First-principles data

We ran r2SCAN meta-GGA on tetragonal Na₂Ti₂Sb₂O in I4/mmm and found that its formation energy is -1.3 eV/atom. When orthorhombic disilicon dinitride oxide (110) on cubic copper (100) is calculated with r²SCAN+rVV10 (remark: this method missed its lab check), the static permittivity of the film's bulk crystal along the normal is 5.92 and the electronic permittivity of the film's bulk crystal along the normal is 3.20. When the Ti interstitial (Tiᵢ) in h-BN is calculated with r²SCAN+rVV10 with HSE06 band edges, the transition level above valence band (+2/+1) is 1.45 eV, the transition level below conduction band (+2/+1) is 4.07 eV, the transition level above valence band (+1/0) is 3.86 eV, the transition level below conduction band (+1/0) is 1.66 eV, the transition level above valence band (0/-1) is 4.71 eV and the transition level below conduction band (0/-1) is 0.80 eV. We ran r²SCAN+U on cubic Sr₂NiCmO₆ in Fm3̄m and found that its site moments (Ni) is 1.30 μB, its site moments (Cm) is 4.79 μB and its site moments (O) is -0.12 μB. We ran r2SCAN meta-GGA on the (100) surface of Ge5Si11 in Cm (ending in GeSi3 over GeSi3, GeSi3, GeSi3 and GeSi3 and, on the other side, ending in Ge2Si2 over GeSi3 and Ge2Si2) and found that its mean surface energy is 1.34 J/m², its empty surface states below conduction bottom is 0.55 eV and its mean tensile surface stress averaged over directions is 1.3 N/m. When ZrNi6Si4 in P-6m2 is calculated with r2SCAN meta-GGA, the interband ε2 (0.5 eV) is 49, the interband ε2 (0.75 eV) is 38, the interband ε2 (1 eV) is 23, the interband ε2 (1.25 eV) is 22, the interband ε2 (1.5 eV) is 22 and the interband ε2 (2 eV) is 18. We ran r²SCAN+rVV10 on trigonal KHgSbBr₆ in P312 and found that its energy above hull is 46 meV/atom, its cohesive energy is 2.37 eV/atom, its density is 4.47 g/cm³ and its formation energy with spin-orbit coupling is -0.879 eV/atom. When BiCoRhO6 in P312 is calculated with r²SCAN+U, the nearest neighbours (Co–O) is 1.88 Å, the nearest neighbours (Rh–O) is 1.94 Å and the nearest neighbours (Bi–O) is 2.24 Å.